D024 TiNi₃ was studied in B3LYP, where its formation energy per atom equals -0.48 eV atom⁻¹. In the lab, TiNi3 (P63/mmc) shows a formation enthalpy of -140.16 kJ/mol (298 K).

Within r2SCAN, LiAg₂PbF₈ (space group P1) is found to have a formation energy per atom of -1.94 eV atom⁻¹.

Sr₂CrO₃H (space group Immm) was studied in HSE06 (remark: not the ground state), where its formation energy per atom equals -2.24 eV atom⁻¹.

Within LDA, palmierite-type Ba₃Nb₂O₈ (remark: doubtful: it includes the strain energy of another functional's geometry) is found to have a formation energy per atom of -3.15 eV atom⁻¹.